Calculated properties

According to DFT (PBEsol), Co2La2LiMgSi4 in C222 (remark: another spin order may be lower) has a total spin moment per formula unit of 1.04 μB.
According to r2SCAN meta-GGA, SSiY2 in I41/amd has a total spin moment per formula unit of 0.00 μB.
According to r2SCAN meta-GGA, C4Fe2NaY in Amm2 has a total spin moment per formula unit of 4.17 μB.
According to r2SCAN+D4, N2O4S4Se2 in P1 has a total spin moment per formula unit of 0.00 μB.
According to r2SCAN+rVV10, AlGdS24Sc22Te12 in Pm (remark: the magnetic order is undecided) has a total spin moment per formula unit of 7.00 μB.
At the PBE+U level, F6MnPo in Fm-3m shows a total spin moment per formula unit of 0.00 μB.
At the HSE06 hybrid DFT level, BeLiP in F-43m shows a total spin moment per formula unit of 0.00 μB.
According to r2SCAN meta-GGA, S2ScZr in R-3m has a total spin moment per formula unit of 0.00 μB.
At the r2SCAN+U+rVV10 level, Cl6Cs2LiMn in I4/mmm shows a total spin moment per formula unit of 4.0 μB.
At the r2SCAN+rVV10 level, CClW in Pmmn shows a total spin moment per formula unit of 0.00 μB.
At the HSE06 hybrid DFT level, Al3GaMn3O12Y in R-3 (remark: not the ground state) shows a total spin moment per formula unit of 12.0 μB.
According to r2SCAN meta-GGA, MnPd4V in Pmmm has a total spin moment per formula unit of 0.00 μB.
At the r2SCAN+rVV10 level, ReCl4 in P21212 shows a total spin moment per formula unit of 0.00 μB.
At the DFT (PBEsol) level, Mn3FePt2Al6 in I4mm (remark: another spin order may be lower) shows a total spin moment per formula unit of 4.67 μB.
At the r2SCAN meta-GGA level, ClMoN in Pmmn shows a total spin moment per formula unit of 0.00 μB.
At the r2SCAN meta-GGA level, K3Pd4Ag11 in P6/mmm shows a total spin moment per formula unit of 0.00 μB.